Computed values

## V4SrCs2O12 (No. 123)
MACE-MPA-0+D3(BJ) (machine-learned potential) results
conventional cell volume: 365.3 Å³
number of formula units Z: 1
volume per atom: 19.23 Å³

## FeMnAs4 (No. 10)
DFT (r2SCAN) results
remark: doubtful: it relaxed to a cell whose proportions differ from the given one's by over 8%
unit cell volume (6 atoms): 99.88 Å³

## PdRb4C16Cl6 (No. 6)
r2SCAN+rVV10 results
conventional cell volume: 985.0 Å³
number of atoms in the cell: 54

## AuTa2 (No. 69)
DFT (PBEsol) results
unit cell volume: 206.8 Å³
number of atoms in the cell: 12